First-principles data

| formula | symmetry | method | optical dielectric constant (real part, 633 nm) | ε2 at 633 nm |
|---|---|---|---|---|
| AuSc2Se | R-3m | DFT-r2SCAN | 1.6 | 16 |